Calculated properties

We ran r2SCAN on Y4C5 in Pbam and found that its yttrium 4d occupation number per atom is 1.9, its centre of gravity of the occupied Y 4d states with respect to the Fermi energy is -2.86 eV, its carbon 2p occupation number per atom is 3.2 and its centre of gravity of the occupied C 2p states with respect to the Fermi energy is -4.00 eV. When a (310)-oriented Cs4BaI5 surface in I4/m is calculated with r2SCAN, the surface energy is 0.11 J/m2.